TaOI2Br (Cm), (101)-oriented surface
functional: r2SCAN+rVV10
surface energy γ: 0.16 J/m²

Ni2TcNb5B6 (Cm), (101)-oriented surface, no spin
functional: PBEsol
surface energy γ: 3.51 J/m²